First-principles data

| Crystal | Symmetry | Method | Result |
|---|---|---|---|
| ZrAgAu | P2₁/m, monoclinic | DFT (r2SCAN) | magnetic moment 0.00 μB per formula unit |
| CuMo2SbO8 | C2/c | DFT (r2SCAN) | magnetic moment per formula unit 0.00 μB |